DFT-PBEsol gives monoclinic CoAl$_2$Si$_2$ in C2/m a cell volume of 280.5 Å³ and a number of formula units Z of 4.
DFT-r2SCAN gives tetragonal In in I4$_1$/amd a cell volume (4 atoms) of 109.7 Å³ and a volume per atom of 27.43 Å³.
HISS+SOC gives CsSnH in P21/m a cell volume of 204.3 Å³, a number of atoms in the cell of 6 and a volume per atom of 34.06 Å³.
optB88-vdW gives Cs4Au2PSb in Amm2 a cell volume of 610.6 Å³ and a number of formula units Z of 2.
EAM (force field) gives trigonal AgCuAl$_2$ in P3m1 (remark: doubtful: it relaxed to a cell whose proportions differ from the given one's by over 8%) a cell volume of 62.95 Å³, a number of formula units Z of 1 and a volume per atom of 15.74 Å³.
rev-vdW-DF2 predicts that trigonal GeSc$_4$Te$_7$ in P$\bar{3}$m1 has a cell volume (12 atoms) of 350.4 Å³.
optB88-vdW gives trigonal Zr$_6$N in P$\bar{3}$1m a cell volume of 143.3 Å³ and a number of atoms in the cell of 7.
PBE+U predicts that orthorhombic RbMgMnF$_6$ in Imma has a cell volume of 567.0 Å³ and a number of formula units Z of 4.
r2SCAN+rVV10 gives trigonal PbPmInBr$_6$ in P$\bar{3}$1c a cell volume (Z = 2) of 672.8 Å³.
r2SCAN+U gives rhombohedral KPdCrF$_6$ in R$\bar{3}$m a cell volume (hexagonal axes, 54 atoms) of 811.1 Å³.
DFT-r2SCAN predicts that triclinic AgZnGaTe$_3$ in P1 has a cell volume of 180.1 Å³, a number of formula units Z of 1 and a volume per atom of 30.02 Å³.
vdW-DF3-opt2 predicts that trigonal Zn$_2$P$_2$Se$_6$ in P$\bar{3}$1m has a cell volume of 227.0 Å³ and a number of atoms in the cell of 10.
DFT-r2SCAN gives tetragonal Zr$_4$RuPd in P4/mmm a cell volume (6 atoms) of 117.2 Å³.
DFT-PBEsol gives rhombohedral Mg$_2$Zn$_3$S$_4$Se in R3m a cell volume (hexagonal axes) of 634.4 Å³ and a number of formula units Z of 3.
DFT (LDA) gives SiGe in R-3m a cell volume (hexagonal axes) of 251.5 Å³ and a number of formula units Z of 6.
PET-OMAD-S (machine-learned potential) gives tetragonal KLiMgTe$_2$ in I$\bar{4}$m2 a cell volume (Z = 2) of 299.4 Å³.
PBE+U gives tetragonal SrTlV$_2$F$_{11}$ in I4/m a cell volume (Z = 4) of 896.4 Å³ and a volume per atom of 14.94 Å³.
rigid-ion Morse (force field) predicts that rhombohedral Fe$_2$O$_3$ in R$\bar{3}$c has a cell volume (hexagonal axes, Z = 6) of 285.1 Å³.
EAM (force field) gives cubic CoNi$_3$Al$_8$ in Pm$\bar{3}$m a cell volume (Z = 1) of 178.9 Å³.
DFT-r2SCAN gives orthorhombic CaLaAgSe$_3$ in Pnma a cell volume (Z = 4) of 614.2 Å³ and a volume per atom of 25.59 Å³.
DFT-r2SCAN gives B2 ThAs a cell volume of 48.64 Å³, a number of formula units Z of 1 and a volume per atom of 24.32 Å³.
DFT-r2SCAN predicts that monoclinic Ni$_4$Sn$_3$Sb$_9$ in Cm has a cell volume of 764.8 Å³ and a number of formula units Z of 2.
PBE+D3 gives hexagonal Zr$_5$Ge$_3$ in P6$_3$/mcm a cell volume (Z = 2) of 308.8 Å³ and a volume per atom of 19.30 Å³.
DFT (LDA) predicts that Cd2SeS in P-4m2 has a cell volume of 103.7 Å³ and a number of formula units Z of 1.